According to HSE06, BaSnS₃ (space group C2/m, #12) has a conventional cell volume (Z = 4) of 523.7 Å³ and a volume per atom of 26.19 Å³.
At the optB88-vdW level, LuGeTe (space group P4/nmm) shows a unit cell volume (6 atoms) of 148.9 Å³.
According to PET-MAD-S 1.6 (machine-learned potential), In₃GaP₂As₂ (space group Pmm2, #25) has a cell volume of 204.9 Å³, a number of atoms in the cell of 8 and a volume per atom of 25.61 Å³.
At the r²SCAN level, Er₅NiS₄ (space group I4/m, #87) shows a unit cell volume (20 atoms) of 411.0 Å³.